Tl3NbSe4 (I-43m), (111) surface, ending in Se over Se, from the bulk band edges by r2SCAN+rVV10 → surface IP 6.1 eV
BaMgZnSi2 (I-4m2) by r2SCAN meta-GGA → plasma energy 2.49 eV, root mean square (RMS) electron velocity on the Fermi surface 6.33 ×10⁵ m/s, ρ0 × λ 51.5 ×10⁻¹⁶ Ω m², minimum plasma energy ħω_p 2.28 eV, max. plasma freq. 2.59 eV, resistivity scaling figure of merit ρλ for the best axis 49.2 ×10⁻¹⁶ Ω m²
CsSH (I4/m, no. 87) by r2SCAN+rVV10 → G-modulus 11.7 GPa, Young's modulus 29.0 GPa, Poisson's coefficient ν 0.24, D_calc 3.65 g/cm^3, incompressibility K 18.3 GPa, universal elastic anisotropy (AU) 0.12
BeIn2Se4 (I-42m, no. 121), 300 K by r2SCAN+rVV10 → a-axis phonon thermal conductivity κph 6.4 W m⁻¹ K⁻¹, lattice thermal conductivity along [010] 6.4 W m⁻¹ K⁻¹, lattice thermal conductivity κl in the c direction 7.7 W m⁻¹ K⁻¹
BaYCuSe3(010) surface (Cmcm, no. 63), outermost layer Ba, subsurface 2 Se, from the bulk band edges by r2SCAN+rVV10 → E_vac − E_CBM 1.3 eV
Sr6HfO8(210) surface (Fm-3m, no. 225), outermost layer O, subsurface Sr2HfO2 and, on the other side, outermost layer O, subsurface Sr4O2 by r2SCAN meta-GGA → mean E_surf 1.04 J m-2, filled surface-state position with respect to the VB maximum 0.67 eV, unoccupied surface-state position below the conduction band edge 0.82 eV, mean direction-averaged surface stress (tensile positive) 0.3 N/m
Ti6RuSn2 (P-62m, no. 189) by r2SCAN meta-GGA → magnetic moment per atom 0.0 μ_B/atom
C9H7AgN2 (P21, no. 4) by r2SCAN+rVV10 → volume 10 Å3/atom
Mg5PdIn2Ga2 (P4/mbm, no. 127) by r2SCAN meta-GGA → modulus of the indium nuclear quadrupole coupling e²Qq/h 123 MHz, highest In NQR frequency 20.3 MHz, EFG tensor eigenvalue Vzz for Ga 3.88 ×10²¹ V/m², EFG asymmetry parameter η at the Ga site 0.52, modulus of the gallium nuclear quadrupole coupling e²Qq/h 16.0 MHz, highest Ga NQR frequency 8.37 MHz
TaV6Ru5 (Immm, no. 71) by r2SCAN meta-GGA → Curie temperature TC 100 K, TMF 112 K, paramagnetic Curie–Weiss temperature 111 K, magnon bandwidth 291 meV
Pr2NiGa12 (P4/nbm, no. 125) by r2SCAN meta-GGA → DOS at the Fermi level 0.23 per eV per atom
beta-Ga2O3 (C2/m, no. 12), calcium dopant on a gallium site next to a chlorine dopant on an oxygen site (Ca(Ga)–Cl(O)) by HSE06 hybrid DFT (remark: shallow levels aren't counted) → highest stable q 2 e, q_min (most negative stable charge) 0 e
Bi4Se3Te3 (R3m, no. 160) by rev-vdW-DF2 → ΔHf -0.3 eV atom⁻¹
TiSe5 (Cmcm) by r2SCAN+rVV10 → calculated VBM–CBM gap 0.0 eV
Nb2O2F3(100) surface (C2/c, no. 15) by r2SCAN meta-GGA → surface IP 5.6 eV
L10 MnIr (P4/mmm) by DFT (PBEsol) → a-axis resistivity at 300 K 8.7 μΩ·cm, ρc(300 K) 11 μΩ·cm
Ag2Cu2TeO6 (C2/m, no. 12), 300 K by r2SCAN meta-GGA → a-axis lattice thermal conductivity of a single 100 nm grain 3.1 W m⁻¹ K⁻¹, κL ∥ b (within one 100 nm grain) 5.5 W m⁻¹ K⁻¹, single-grain lattice thermal conductivity κl (c axis, 100 nm grain) 4.1 W m⁻¹ K⁻¹
bixbyite Sc2O3, oxygen–scandium divacancy (V(O)–V(Sc)) by r2SCAN meta-GGA (remark: the host may rearrange around v_O–v_Sc(+2)) → binding energy Eb (V(O) (q = +2) + V(Sc) (q = 0) -> (V(O)-V(Sc)) (q = +2), energy released on pairing) 1.41 eV
ErAl2Ge2 (P-3m1, no. 164) by r2SCAN meta-GGA → critical temperature Tc (Coulomb pseudopotential μ* = 0.10, 4f moments excluded) 0.12 K, critical temperature Tc (Coulomb pseudopotential μ* = 0.16, 4f moments excluded) 0.00 K
SnI3 (R-3c, no. 167) by r2SCAN+rVV10, from the Fermi surface → mean free-carrier plasma frequency ωpl 1.70 eV
Pt3Al (Pm-3m, no. 221) by DFT (PBEsol) → lowest q = 0 optical phonon frequency ν_opt (minus sign if imaginary) 103.4 cm⁻¹
InAl3SbAs3 (P3m1, no. 156), -3% (10-10) biaxial strain by PET-OMat-S (machine-learned potential) → lowest q = 0 optical phonon frequency ν_opt (minus sign if imaginary) 30.99 cm⁻¹
Cs2Li2TiO4 (P-1, no. 2), n-type carriers by HSE06+SOC → maximum power factor per unit relaxation time (PF/τ) at 300 K 3.1 ×10¹⁰ W/(m K² s), maximum power factor per unit relaxation time (PF/τ) at 600 K 8.4 ×10¹⁰ W/(m K² s), maximum power factor per unit relaxation time (PF/τ) at 900 K 14 ×10¹⁰ W/(m K² s)
monoclinic ZrO2 (P21/c), Cl on O's site next to interstitial F by HSE06 hybrid DFT (remark: shallow levels aren't counted) → highest stable q 2 e, q_min (most negative stable charge) -1 e